Simulation summary

Crystal, Symmetry, Functional, net magnetic moment μ [μB per atom]
Co₆Nb₂Ta₅, R3̄m, r2SCAN meta-GGA, 0.00
NiPtO3, P21/c, r2SCAN+U, 0.00
InTlO₂, I4̄2d, r2SCAN meta-GGA, 0.00
Mo₂SrO₅, P1̄, r2SCAN meta-GGA, 0.00